Simulation summary

formula, space group, system, theory, remark, result
GaAl3PSb3, No. 8, -, HSE12s, -, me* 0.13 m_e
Mg2SeTe, No. 156, under an applied pressure of 1.5 GPa, DFT (r2SCAN), without LO-TO splitting, top zone-centre optical mode 308 1/cm
(0001)-oriented NiAs-type IrSb surface, -, "outermost layer Sb, subsurface Ir and, on the other side, outermost layer Ir, subsurface Sb", DFT (r2SCAN), -, average surface formation energy 1.77 J m-2; mean tensile surface stress averaged over in-plane directions 2.2 N/m
"amorphous O-Ti (33.3 at.% Ti, balance O)", -, "Pb at the Ti position (Pb_Ti), average over sites", hybrid DFT (HSE06), this method failed its lab check; a learned potential made the glass, ε(2-/0) − Ev 2.20 eV; Ec − ε(2-/0) 2.04 eV
NbFeIrNi, No. 47, spin-parallel state, DFT (r2SCAN), -, density of states within about 0.4 eV of the Fermi energy 0.468 states/eV per atom; spin polarisation near the Fermi level -44.01 %; largest single-site spin moment (m_max) 2.423 μ_B
Nb4Pd5, No. 139, "neutral Nb vacancy (V_Nb), 27 atoms/cell", DFT (r2SCAN), -, average outward displacement of the defect's nearest neighbors -0.018 Å; largest displacement of a host atom 0.190 Å
CaY2Al6, No. 141, -, DFT (r2SCAN), -, shear modulus μ 59 GPa; elastic modulus (E) 141 GPa
In5P3S3, Pmm2, -, MS1, -, V/N 27.2 Å³ per atom
Co4(HPO2Cl)(H2PO2)3Cl4·4H2O, No. 1, -, r2SCAN+U+rVV10, -, E_exf per unit area 11.2 meV/Å^2
PtIrNi2Si2, No. 156, -, DFT (r2SCAN), -, V/N 13.2 Å³ per atom
MnFe3Al8, P42/mnm, -, DFT-PBEsol, -, formation enthalpy -0.32 eV per atom
ReP3, No. 62, -, r2SCAN with spin–orbit coupling, "The undoped crystal's own electrons and holes change the coefficient by 10 μV/K or more up to 10¹⁸ per cm³ at 300 K, up to 10²⁰ at 600 K and up to 10²⁰ at 900 K, and the second set's often at heavier doping and lower temperature too. Those values, of which some even have their sign reversed, hang on the gap, and on giving electrons and holes the same relaxation time. r2SCAN usually makes a gap too narrow", intrinsic σ/τ at room temperature 0.15 ×10¹⁸ per Ω m s; intrinsic σ/τ at 600 K 1.3 ×10¹⁸ per Ω m s; intrinsic σ/τ at 900 K 3.8 ×10¹⁸ per Ω m s
WPd2Cu, No. 123, -, DFT (r2SCAN), -, ε2^inter(0.5 eV) 68; ε2^inter(0.75 eV) 54; ε2^inter(1 eV) 41; ε2^inter(1.25 eV) 32; ε2^inter(1.5 eV) 30; ε2^inter(2 eV) 27
Sr2Pt3Zn4Ga, No. 115, -, DFT (r2SCAN), -, Ga quadrupolar coupling magnitude 8.31 MHz; highest-frequency Ga NQR line 4.16 MHz
Cs3Sr2NpSe6, No. 12, -, r2SCAN+rVV10, -, electron density-of-states effective mass 4.9 m_e; effective density of states in the conduction band at room temperature 2.8e+20 cm^-3; splitting between the lowest CB and the next like-spin CB 0.01 eV; effective hole mass 5.8 m_e; hole density-of-states effective mass 7.7 m_e; effective DOS Nv (T = 300 K) 5.4e+20 cm^-3
SrAg2O2, No. 141, -, DFT (r2SCAN), -, total (electronic + ionic) dielectric constant 25.9
Hf2Rh2AsP, No. 115, -, optB88-vdW, -, lowest zone-center optical phonon frequency (negative if imaginary) 113.5 1/cm
CaFe3Ge2, P63/mmc, -, DFT (r2SCAN), -, magnetic moment 1.17 Bohr magnetons per atom
Rh2Pt7, No. 162, -, LDA (VWN), -, density of states within about 0.2 eV of the Fermi energy 1.837 states/eV per atom
AgSn2Se4, Fd-3m, -, r2SCAN+rVV10, -, volume-normalized absorption cross section of a small nanosphere in water (400–700 nm) 6.1 μm²/μm³; volume-normalized absorption cross section of a small nanosphere in water (700–1350 nm) 3.1 μm²/μm³
SrLa3Mg2, No. 123, -, DFT-PBEsol, -, density of states within about 0.4 eV of the Fermi energy 1.202 states/eV per atom
CrF3·3H2O, R3m, -, r2SCAN+U+rVV10, -, on-site magnetic moment m_Cr 2.39 μ_B
(11-20)-oriented PbSnO3 surface, No. 148, 5.5 Å slab, r2SCAN+rVV10, -, surface ionization potential 6.55 eV
YMgNi10, Pmmm, -, DFT (r2SCAN), -, N(EF) 0.79 per eV per atom